## tetragonal WZrTe8 in P422, tetragonal
PET-MAD-S 1.6 (machine-learned potential) results
unit-cell volume: 307.7 Å³
number of atoms in the cell: 10
volume per atom: 30.77 Å³

## rhombohedral La2AsSe in R-3m, rhombohedral
PET-OMAD-S (machine-learned potential) results
unit-cell volume (hexagonal axes): 338.7 Å³
number of atoms in the cell: 12

## monoclinic V2TaHfC4 in C2/m, monoclinic
PET-OMat-S (machine-learned potential) results
unit-cell volume: 167.0 Å³
number of formula units Z: 2

## tetragonal NbCs2OCl5 in I4mm, tetragonal
r2SCAN+rVV10 results
unit-cell volume (18 atoms): 519.3 Å³

## rock-salt calcium sulfide
PBEsol results
unit-cell volume (8 atoms): 178.7 Å³

## alpha-osmium tetraphosphide
PBEsol results
unit-cell volume (Z = 2): 153.1 Å³

## Ba5Zr2Ti2WN10 in P4
r2SCAN+rVV10 results
unit-cell volume: 671.2 Å³
number of atoms in the cell: 40

## orthorhombic GaNi2Tb6 in Immm, orthorhombic
PBE results
unit-cell volume (36 atoms): 891.7 Å³